Calculated properties

Y₃MgIr₂PdZn₂ (space group Amm2) was studied in r2SCAN, where its energy above the convex hull equals 0.0 meV/atom, its E_coh equals 4.68 eV/atom, its DOS at the Fermi level equals 0.63 per eV per atom, its bare Sommerfeld coefficient equals 13.41 mJ/(mol K²), its crystal density equals 8.60 g/cm³ and its ΔHf (incl. SOC) equals -0.732 eV/atom.
Within r2SCAN, NiIr (space group C2/m) is found to have an energy above the convex hull of 52 meV/atom, an E_coh of 5.86 eV/atom, a DOS at the Fermi level of 1.01 per eV per atom, a bare Sommerfeld coefficient of 4.76 mJ/(mol K²), a crystal density of 16.64 g/cm³ and a ΔHf (incl. SOC) of 0.019 eV/atom.
ZrTa₅C₆ (space group C2/m) was studied in r2SCAN, where its energy above the convex hull equals 1 meV/atom, its E_coh equals 8.35 eV/atom, its DOS at the Fermi level equals 0.30 per eV per atom, its bare Sommerfeld coefficient equals 8.4 mJ/(mol K²), its crystal density equals 12.99 g/cm³ and its ΔHf (incl. SOC) equals -0.749 eV/atom.
Within r2SCAN, YAgZnIn (space group F4̄3m) is found to have an energy above the convex hull of 61 meV/atom, an E_coh of 3.10 eV/atom, a DOS at the Fermi level of 0.28 per eV per atom, a bare Sommerfeld coefficient of 2.60 mJ/(mol K²) and a crystal density of 7.69 g/cm³.
Pt7Ag4 (space group C2/m) was studied in r2SCAN, where its energy above the convex hull equals 26 meV/atom, its E_coh equals 4.69 eV/atom, its DOS at the Fermi level equals 0.74 per eV per atom, its bare Sommerfeld coefficient equals 19.1 mJ/(mol K²), its crystal density equals 17.1 g/cm³ and its ΔHf (incl. SOC) equals -0.021 eV/atom.
SrSbF (space group P2₁/m) was studied in r2SCAN+rVV10, where its energy above the convex hull equals 75 meV/atom, its E_coh equals 4.35 eV/atom, its DOS at the Fermi level equals 0.12 per eV per atom, its bare Sommerfeld coefficient equals 0.87 mJ/(mol K²), its crystal density equals 5.06 g/cm³ and its ΔHf (incl. SOC) equals -2.476 eV/atom.
Pt3Ag7 (space group C2/m) was studied in r2SCAN, where its energy above the convex hull equals 44 meV/atom, its E_coh equals 3.72 eV/atom, its DOS at the Fermi level equals 0.32 per eV per atom, its bare Sommerfeld coefficient equals 7.4 mJ/(mol K²), its crystal density equals 13.47 g/cm³ and its ΔHf (incl. SOC) equals 0.011 eV/atom.
V₄AuSiC₂ (space group P6̄m2) was studied in r2SCAN, where its energy above the convex hull equals 83 meV/atom, its E_coh equals 5.75 eV/atom, its DOS at the Fermi level equals 0.60 per eV per atom, its bare Sommerfeld coefficient equals 11.28 mJ/(mol K²), its crystal density equals 7.95 g/cm³ and its ΔHf (incl. SOC) equals -0.509 eV/atom.
Within r2SCAN, YCo4Sn2Ge4 (space group I-42m) is found to have an energy above the convex hull of 65 meV/atom, an E_coh of 4.32 eV/atom, a DOS at the Fermi level of 0.36 per eV per atom, a bare Sommerfeld coefficient of 9.2 mJ/(mol K²), a crystal density of 7.92 g/cm³ and a ΔHf (incl. SOC) of -0.226 eV/atom.
Within r2SCAN, La₄CoSn₂ (space group I4/mmm) is found to have an energy above the convex hull of 54 meV/atom, an E_coh of 4.45 eV/atom, a DOS at the Fermi level of 0.47 per eV per atom, a bare Sommerfeld coefficient of 7.77 mJ/(mol K²), a crystal density of 6.36 g/cm³ and a ΔHf (incl. SOC) of -0.602 eV/atom.
Tl₃In₂Br₆ (space group C2/m) was studied in r2SCAN+rVV10, where its energy above the convex hull equals 51 meV/atom, its E_coh equals 2.80 eV/atom, its DOS at the Fermi level equals 0.10 per eV per atom, its bare Sommerfeld coefficient equals 2.5 mJ/(mol K²), its crystal density equals 6.15 g/cm³ and its ΔHf (incl. SOC) equals -0.816 eV/atom.
BaAu₂In₂ (space group C2/m) was studied in r2SCAN, where its energy above the convex hull equals 39 meV/atom, its E_coh equals 3.36 eV/atom, its DOS at the Fermi level equals 0.51 per eV per atom, its bare Sommerfeld coefficient equals 6.00 mJ/(mol K²), its crystal density equals 9.36 g/cm³ and its ΔHf (incl. SOC) equals -0.624 eV/atom.
Sc3Ir4Zn (space group P4/mmm) was studied in r2SCAN, where its energy above the convex hull equals 3 meV/atom, its E_coh equals 6.17 eV/atom, its DOS at the Fermi level equals 0.26 per eV per atom, its bare Sommerfeld coefficient equals 4.80 mJ/(mol K²), its crystal density equals 12.76 g/cm³ and its ΔHf (incl. SOC) equals -0.893 eV/atom.
Y2AuZn5 (space group Cmcm) was studied in r2SCAN, where its energy above the convex hull equals 17 meV/atom, its E_coh equals 2.87 eV/atom, its DOS at the Fermi level equals 0.48 per eV per atom, its bare Sommerfeld coefficient equals 9.12 mJ/(mol K²), its crystal density equals 7.75 g/cm³ and its ΔHf (incl. SOC) equals -0.506 eV/atom.
Within r2SCAN, Ag₆AuSn (space group Pmm2) is found to have an energy above the convex hull of 20 meV/atom, an E_coh of 3.00 eV/atom, a DOS at the Fermi level of 0.27 per eV per atom, a bare Sommerfeld coefficient of 5.04 mJ/(mol K²), a crystal density of 11.09 g/cm³ and a ΔHf (incl. SOC) of -0.013 eV/atom.
Within r2SCAN, YPdPtAl (space group P3̄m1) is found to have an energy above the convex hull of 26 meV/atom, an E_coh of 5.50 eV/atom, a DOS at the Fermi level of 0.51 per eV per atom, a bare Sommerfeld coefficient of 4.80 mJ/(mol K²), a crystal density of 9.27 g/cm³ and a ΔHf (incl. SOC) of -1.109 eV/atom.